rhombohedral Sr2Be3Sc2SiO10 in R3m, No. 160; r2SCAN; cell volume (hexagonal axes, 54 atoms): 590.8 Å³; volume per atom: 10.94 Å³
antiperovskite Sc3InN; r2SCAN; cell volume: 88.40 Å³; number of formula units Z: 1
Rh5Si2Ge in Pbam; MACE-MPA-0 (machine-learned potential); cell volume: 221.5 Å³; number of formula units Z: 2
orthorhombic KGaSnSe4 in I222, No. 23; r2SCAN+rVV10; cell volume: 424.3 Å³; number of atoms in the cell: 14